Calculated properties

## ZnMn₃C (space group Pm3̄m, no. 221)
r2SCAN meta-GGA results
remark: the magnetic order is undecided
abs(P(E_F)): 13 %
energy of the lowest non-ferromagnetic order relative to the ferromagnetic state: 2 meV per magnetic atom

## Bi₄Tl₃O₁₂ (space group R3, no. 146)
r2SCAN meta-GGA results
abs(P(E_F)): 83 %

## EuTe2 (space group P4/nmm)
r2SCAN+rVV10 results
remark: the magnetic order is undecided
abs(P(E_F)): 75 %